Co2CrSe4 (P-42m) | r2SCAN+rVV10 (remark: doubtful; another spin order may be lower) | total magnetic moment per formula unit: 3.66 μB
antiperovskite Ba3SnO (Pm-3m) | r2SCAN+rVV10 | net magnetic moment: 0.00 μB per formula unit
CoAgCu (Imm2) | DFT-LDA (remark: another spin order may be lower) | total magnetic moment: 1.60 μB per formula unit
Nb3CAs2 (P63/mmc) | r2SCAN meta-GGA | total magnetic moment per formula unit: 0.00 μB
tetragonal AlNiF6 (P4/mmm, No. 123) | r2SCAN+U (remark: the magnetic order is undecided) | net moment per formula unit: 1.00 μB
rhombohedral Fe3SbP6O24 (R3, No. 146) | r2SCAN+U | net magnetic moment: 9.00 μB per formula unit
triclinic C12H10CoN8 (P-1, No. 2) | r2SCAN+rVV10 | net moment: 0.00 μB/formula unit
FeSi-type SnRh | r2SCAN meta-GGA | total spin moment per formula unit: 0.00 μB
tetragonal TiCsO2 (I-4, No. 82) | r2SCAN+U | net moment per formula unit: 1.0 μB
tetragonal AgYEu2Se4 (I4/mmm, No. 139) | r2SCAN meta-GGA (remark: the magnetic order is undecided) | magnetic moment: 14.0 μB per formula unit
orthorhombic Al2Cu2Te3Se (Fmm2, No. 42) | r2SCAN+rVV10 | net magnetic moment: 0.00 μB/formula unit
tetragonal FeCu2GeS4 (I-42m, No. 121) | r2SCAN+U | total magnetic moment: 0.00 μB/formula unit
monoclinic Sc3YO6 (P2_1/m, No. 11) | r2SCAN meta-GGA | total magnetic moment per formula unit: 0.00 μB
orthorhombic Sn3GeO8 (Cmmm, No. 65) | r2SCAN meta-GGA | total magnetic moment: 0.00 μB per formula unit
BaO (P-6m2) | r2SCAN meta-GGA | net magnetic moment per formula unit: 0.00 μB
tetragonal Pd2CaP2 (I4/mmm, No. 139) | r2SCAN meta-GGA | net magnetic moment: 0.00 μB/formula unit